Simulation summary

According to optPBE-vdW, tetragonal VRhIn (P4/nmm) has a unit-cell volume of 102.3 Å³ and a number of atoms in the cell of 6.
According to PBEsol, monoclinic PdSi2As2 (P21/c) has a cell volume (Z = 2) of 181.5 Å³.
According to EAM (force field), Ti6TaMoCu4 (I4/mmm) (remark: doubtful: it relaxed to a cell whose proportions differ from the given one's by over 8%) has a cell volume (24 atoms) of 374.3 Å³.
At the r2SCAN level, hexagonal Hf5Si3N (P63/mcm) shows a volume of the unit cell of 291.1 Å³ and a number of formula units Z of 2.
According to r2SCAN, monoclinic RuPS (P21/c) has a unit cell volume (12 atoms) of 182.6 Å³.
At the r2SCAN+rVV10 level, rhombohedral CO2 (R-3c) shows a cell volume (hexagonal axes) of 968.5 Å³ and a number of formula units Z of 24.
According to r2SCAN, orthorhombic MgFeGe2 (Cmcm) has a unit cell volume of 250.1 Å³, a number of atoms in the cell of 16 and a volume per atom of 15.63 Å³.
At the PBEsol level, tetragonal Cu2NiSiS4 (I-42m) (remark: not the ground state) shows a unit cell volume of 266.3 Å³, a number of formula units Z of 2 and a volume per atom of 16.64 Å³.
At the PBEsol level, orthorhombic Ti3In (Fmmm) shows a unit cell volume (16 atoms) of 279.5 Å³.
According to MS1, rhombohedral RbRhS2 (R3m) has a volume of the unit cell (hexagonal axes, 12 atoms) of 257.5 Å³.
According to PET-OMat (a learned potential that was trained on PBE), at its own relaxed structure and not DFT's, D022 NbAl3 (I4/mmm) has a volume of the unit cell of 128.2 Å³ and a number of formula units Z of 2.
At the r2SCAN+D3(BJ) level, stibnite (Sb2S3) (Pnma) shows a volume of the conventional unit cell of 492.2 Å³ and a number of atoms in the cell of 20.